DFT results

r²SCAN+rVV10 gives NiAs-type CrTe [P63/mmc] a density ρ of 6.38 g cm⁻³, an energy relative to the most stable decomposition products of 35 meV per atom, an energy of cohesion of 3.49 eV atom⁻¹ and a total DOS at the Fermi energy of 0.37 per eV per atom.
PBEsol gives rock-salt lanthanum monoantimonide a density ρ of 6.44 g cm⁻³ and a total DOS at the Fermi energy of 0.13 per eV per atom.